First-principles data

Crystal & Symmetry & Functional & Bulk modulus B [GPa] \\
\hline
InNbS$_2$ (indium niobium sulfide) & P$\bar{6}$m2 & r2SCAN meta-GGA & 57 \\